When Bi3SbTe6 (R3m) is calculated with r2SCAN+D3(BJ), the conventional cell volume (hexagonal axes) is 1031 Å³, the number of atoms in the cell is 30 and the volume per atom is 34.37 Å³.
We ran HSE on Ba1 Bi2 Hf1 O6 (R3, No. 146) and found that its cell volume (hexagonal axes, 30 atoms) is 489.5 Å³.
We ran PET-OMAD-S (machine-learned potential) on Cu2 Sc1 (I4/mmm, No. 139) and found that its conventional cell volume is 87.15 Å³, its number of atoms in the cell is 6 and its volume per atom is 14.52 Å³.
When CdI2-type VTe₂ is calculated with r2SCAN+D3(BJ), the conventional cell volume (3 atoms) is 76.86 Å³.
We ran HSE on Al1 Ga1 O6 Te1 (P3̄1c, No. 163) and found that its cell volume V (Z = 2) is 178.7 Å³.
When Ag1 Cu1 S1 (Cmcm, No. 63) is calculated with r2SCANh, the volume of the unit cell is 232.2 Å³ and the number of atoms in the cell is 12.
When YFeGe2 (Pnma) is calculated with r²SCAN, the unit cell volume (16 atoms) is 289.3 Å³.
When NbVSi3C5 (P3m1) is calculated with SevenNet-l3i5 (machine-learned potential), the conventional cell volume is 114.2 Å³, the number of atoms in the cell is 10 and the volume per atom is 11.42 Å³.
When Ga1 In1 N2 (P3m1, No. 156) is calculated with GGA-PBE, the conventional cell volume is 55.35 Å³ and the number of formula units Z is 1.
We ran r²SCAN on Mn2 Ni1 O6 Ra1 (P3̄1m, No. 162) and found that its volume of the conventional unit cell (10 atoms) is 136.6 Å³.
We ran AM05 on ilmenite-type CdGeO₃ and found that its unit cell volume (hexagonal axes) is 346.2 Å³, its number of formula units Z is 6 and its volume per atom is 11.54 Å³.
When C1 Si1 Sn2 (P3m1, No. 156) is calculated with HSE, the unit cell volume (Z = 1) is 84.83 Å³ and the volume per atom is 21.21 Å³.
When Al4 Co2 Ir1 Ni1 (Pmmm, No. 47) is calculated with MACE-MPA-0 (machine-learned potential), the unit-cell volume is 98.17 Å³ and the number of atoms in the cell is 8.
When Dy1 Na1 S2 (R3̄m, No. 166) is calculated with r2SCAN+rVV10, the conventional cell volume (hexagonal axes) is 265.7 Å³, the number of atoms in the cell is 12 and the volume per atom is 22.14 Å³.
When Ag1 I1 (P3m1, No. 156) is calculated with r2SCAN+D4, the unit-cell volume is 127.8 Å³ and the number of formula units Z is 2.
We ran r²SCAN on Bi1 Cu6 Sb1 Se8 (Amm2, No. 38) and found that its volume of the conventional unit cell is 740.9 Å³, its number of formula units Z is 2 and its volume per atom is 23.15 Å³.